Computed values

| compound | symmetry | method | result |
|---|---|---|---|
| WO3 (tungsten trioxide) | P-42_1m, No. 113 | r2SCAN meta-GGA | % change in a per 1% change in cell volume 0.25; linear strain along c (%) per 1% increase in volume 0.51 |
| Ca3Ga4O9 (calcium gallium oxide) | Cmm2, No. 35 | r2SCAN meta-GGA | % change in a per 1% change in cell volume 0.28; percentage b-axis strain at 1% volumetric strain 0.37; linear strain along c (%) per 1% increase in volume 0.34 |